Calculated properties

According to PBEsol, trigonal BaPb₂As₂ (P-3m1) has a minimum optical phonon frequency ω_min at the Γ point (imaginary modes negative) of 50.32 cm^-1.
According to r2SCAN, MnPt3 (P63/mmc) has a formation energy of -0.44 eV per atom.